{"compound": "AgCd2AlSe4", "space_group": "I-42m, No. 121", "method": "r2SCAN+rVV10", "specific heat at constant volume at 298 K [kJ/(kg K)]": 0.279}
{"compound": "CaFeF4", "space_group": "C2/c", "method": "r2SCAN+U", "specific heat at constant volume at 298 K [kJ/(kg K)]": 0.757}
{"compound": "Zn3BeS4", "space_group": "P-43m", "method": "r²SCAN", "specific heat at constant volume at 298 K [kJ/(kg K)]": 0.517}
{"compound": "SrAg2GeS4", "space_group": "I222, No. 23", "method": "r²SCAN", "specific heat at constant volume at 298 K [kJ/(kg K)]": 0.366}
{"compound": "Lu2ZnO4", "space_group": "C2/m, No. 12", "method": "r²SCAN", "specific heat at constant volume at 298 K [kJ/(kg K)]": 0.294}
{"compound": "Hg2SnSiP4", "space_group": "I-4, No. 82", "method": "r²SCAN", "specific heat at constant volume at 298 K [kJ/(kg K)]": 0.263}
{"compound": "KH2PO2", "space_group": "C2/c", "method": "r²SCAN", "specific heat at constant volume at 298 K [kJ/(kg K)]": 0.837}
{"compound": "RbKS", "space_group": "Pnma", "method": "r2SCAN+rVV10", "specific heat at constant volume at 298 K [kJ/(kg K)]": 0.463}
{"compound": "Ag2GaAlO4", "space_group": "P-3m1, No. 164", "method": "r²SCAN", "specific heat at constant volume at 298 K [kJ/(kg K)]": 0.404}
{"compound": "Ba2(CN2)Cl2", "space_group": "C2/m, No. 12", "method": "r2SCAN+rVV10", "specific heat at constant volume at 298 K [kJ/(kg K)]": 0.370}
{"compound": "LiTmSiO4", "space_group": "Pnma, No. 62", "method": "r²SCAN", "specific heat at constant volume at 298 K [kJ/(kg K)]": 0.461}
{"compound": "LaMnSbO6", "space_group": "P312, No. 149", "method": "r2SCAN+U", "specific heat at constant volume at 298 K [kJ/(kg K)]": 0.404}
{"compound": "GaCrS3", "space_group": "Pnma, No. 62", "method": "r²SCAN", "specific heat at constant volume at 298 K [kJ/(kg K)]": 0.502}
{"compound": "Cu2Te2O5Br2", "space_group": "P-4", "method": "r²SCAN", "specific heat at constant volume at 298 K [kJ/(kg K)]": 0.366}
{"compound": "C2H4LiNaO5", "space_group": "P-1, No. 2", "method": "r2SCAN+rVV10", "specific heat at constant volume at 298 K [kJ/(kg K)]": 1.28}
{"compound": "alabandite (MnS)", "method": "r²SCAN", "specific heat at constant volume at 298 K [kJ/(kg K)]": 0.537}
{"compound": "NiFeO3", "space_group": "R3, No. 146", "method": "r2SCAN+U", "specific heat at constant volume at 298 K [kJ/(kg K)]": 0.585}
{"compound": "Ca3Ga4O9", "space_group": "Cmm2", "method": "r²SCAN", "specific heat at constant volume at 298 K [kJ/(kg K)]": 0.565}
{"compound": "Cu2InAlS4", "space_group": "I-42m, No. 121", "method": "r²SCAN", "specific heat at constant volume at 298 K [kJ/(kg K)]": 0.448}
{"compound": "La2PN", "space_group": "P2/c, No. 13", "method": "r²SCAN", "specific heat at constant volume at 298 K [kJ/(kg K)]": 0.282}
{"compound": "NH4LiPO3F", "space_group": "P21/c, No. 14", "method": "r2SCAN+rVV10", "specific heat at constant volume at 298 K [kJ/(kg K)]": 1.13}
{"compound": "MgSb", "space_group": "Pbca", "method": "r2SCAN+rVV10", "specific heat at constant volume at 298 K [kJ/(kg K)]": 0.323}
{"compound": "Na3BeAlSi2O8", "space_group": "P21212, No. 18", "method": "r²SCAN", "specific heat at constant volume at 298 K [kJ/(kg K)]": 0.865}
{"compound": "zircon-type YAsO4", "method": "r²SCAN", "specific heat at constant volume at 298 K [kJ/(kg K)]": 0.481}